| crystal | symmetry | method | result |
|---|---|---|---|
| ZrGa4C4 | P-3m1 | r2SCAN | unit cell volume 223.2 Å³; number of atoms in the cell 18 |
| SbSeBr | P3m1 | r2SCAN+rVV10 | unit-cell volume 89.49 Å³; number of formula units Z 1 |
| rhombohedral CdZn$_{3}$STe$_{3}$ | R3m, no. 160 | HSE06 | unit cell volume (hexagonal axes) 672.2 Å³; number of formula units Z 3; volume per atom 28.01 Å³ |
| monoclinic CoPtAl$_{6}$ | Cm, no. 8 | PET-OMat-S (machine-learned potential) | unit-cell volume 244.9 Å³; number of formula units Z 2 |
| orthorhombic Fe$_{2}$(O$_{2}$)F$_{5}$ | Imma, no. 74 | r2SCAN+U | cell volume V (Z = 4) 464.8 Å³; volume per atom 12.91 Å³ |
| trigonal Rb$_{2}$Al$_{2}$As$_{2}$O$_{7}$ | P$\bar{3}$m1, no. 164 | r2SCAN | unit cell volume (13 atoms) 224.0 Å³ |
| Nb4CN3 | Pm-3m | PET-OMat-S (machine-learned potential) | unit-cell volume (8 atoms) 89.23 Å³ |
| Fe2Ge3 | P-4c2 | r2SCAN0 | unit cell volume (Z = 4) 303.2 Å³; volume per atom 15.16 Å³ |